First-principles data

Compound & Space group & Case & Functional & Remark & Result \\
\hline
HfPbS$_3$ & #62 & evaluated at temperature T = 600 K & r2SCAN+rVV10 & - & phonon frequency below which 50% of the heat is carried 31 cm^-1; phonon frequency below which 90% of the heat is carried 127 cm^-1 \\
CrFe$_3$ & #71 & - & r²SCAN & - & mean interband ε″ (800–2500 nm) 40 \\
Y2PtAg3 & Pmm2 & - & r²SCAN & - & 4d-projected electron count per Y site in the occupied bands 2.0; yttrium 4d band centre (filled states only, Fermi level at zero) -2.40 eV; 5d-projected electron count per Pt site in the occupied bands 9.1; platinum 5d band centre (filled states only, Fermi level at zero) -3.06 eV; 4d-projected electron count per Ag site in the occupied bands 9.8; silver 4d band centre (filled states only, Fermi level at zero) -5.06 eV \\
MnNb$_4$S$_8$ & #194 & - & r²SCAN & - & d(log moment)/d(log volume) 0.71; bulk modulus (K) 58.9 GPa \\
La$_2$MnPd$_9$ & #123 & - & r²SCAN & - & elastic constant C$_{11}$ 167 GPa; elastic constant C$_{12}$ 102 GPa; elastic constant C$_{13}$ 110 GPa; elastic constant C$_{33}$ 170 GPa; elastic constant C$_{44}$ 51.5 GPa; elastic constant C$_{66}$ 45.7 GPa \\
Ti2Zr2GeSi & P4mm & - & HISS & - & atomic volume 18 A^3/atom \\
Au$_4$CuMg$_2$Sn & #166 & - & GGA-PBEsol & without LO-TO splitting & highest Γ-point phonon frequency 241 cm^-1 \\
CaCl$_8$Na$_2$Np & #10 & - & r2SCAN+U & - & atomic volume 28 A^3/atom \\
Ba$_4$BiP$_2$ & #122 & - & r2SCAN+rVV10 & - & 3p-projected electron count per P site in the occupied bands 4.8; phosphorus 3p band centre (filled states only, Fermi level at zero) -0.79 eV \\
CoGeTe$_3$ & #148 & evaluated at temperature T = 300 K & r2SCAN+rVV10 & - & κ$_{ph}$ 11 W m⁻¹ K⁻¹; k$_L$ (no isotope scattering) 11 W m⁻¹ K⁻¹; κ$_L$ at 100 nm grain size 4.5 W m⁻¹ K⁻¹; lattice thermal diffusivity 7.0 mm²/s; constant-volume heat capacity 1.53 MJ/(m³ K); mode-heat-capacity-weighted average anharmonic linewidth as a percentage of frequency 1.4 \\
C$_5$H$_{10}$N$_2$O$_5$ & #15 & - & GW (G0W0@PBEsol) & - & calculated band gap E$_g$ 8.0 eV \\
(1 0 1) Ag$_4$Ca surface & #87 & Ag-terminated, with Ag and Ag beneath & r²SCAN & - & WF 4.0 eV \\
LaNiSi & #187 & - & r²SCAN & - & crystal density 6.07 g/cm^3; energy relative to competing phases 35 meV/atom; energy of cohesion 5.14 eV/atom; Fermi-level density of states 0.73 per eV per atom \\
TlPr2MnTe5 & P2/c & - & r²SCAN & - & E$_{form}$ -1.1 eV/atom \\
AsB$_2$ & #70 & - & r2SCAN+rVV10 & - & E$_{form}$ -0.1 eV/atom \\
B$_2$CTa$_2$W & #38 & - & OFR2 & doubtful: it includes the strain energy of another functional's geometry & E$_{form}$ 0.0 eV/atom \\
Cd2WVN4 & P-6m2 & - & GGA-PBEsol & - & net spin moment 0.1 μB/atom \\
CdCl$_6$CsGa & #149 & - & AM05 & doubtful: it includes the strain energy of another functional's geometry & E$_{form}$ -1.4 eV/atom \\
P-3m1 HfTe2(0001) on Fm-3m NaCl(100) & - & - & r2SCAN+rVV10 with HSE06 band edges & this method failed a lab check: a barrier's change between two metals on one substrate & Schottky barrier to the conduction band 3.87 eV; Schottky barrier to the valence band 2.81 eV \\
BiCa$_2$K$_2$Sb & #99 & - & r2SCAN with spin–orbit coupling & - & valence-band spin splitting Δ$_v$ 0.00 meV; spin-splitting energy ΔE (CB) 0.00 meV; spin-splitting coefficient α for conduction electrons 0.05 eV Å \\
Ge$_{42}$Si$_{22}$Te$_{36}$ glass & - & - & r2SCAN+rVV10 & a learned potential made the glass & mean Born charge of Ge 1.00 e; mean Born charge of Si 0.71 e; mean Born charge of Te -1.60 e \\
half-Heusler AsLiZn & #216 & - & r²SCAN & signs depend on the cell's orientation & second-harmonic generation coefficient d14 -111 pm/V \\
zincite (OZn) & - & nitrogen dopant on an oxygen site adjacent to a copper dopant on a zinc site & PBE0 & the host may rearrange around N_O(+3) & binding energy of the complex (positive if bound) for Cu$_{Zn}$ (q = 0) + N$_{O}$ (q = +3) -> (Cu$_{Zn}$-N$_{O}$) (q = +3) 1.03 eV \\
Fe$_3$NiP$_2$ & #26 & - & r²SCAN & - & electric field gradient V$_{zz}$ at Ni -1.61 ×10²¹ V/m²; Ni quadrupolar asymmetry parameter η$_Q$ 0.74; modulus of the nickel nuclear quadrupole coupling e²Qq/h 6.29 MHz; highest zero-field quadrupole resonance frequency of the Ni nuclei 3.42 MHz \\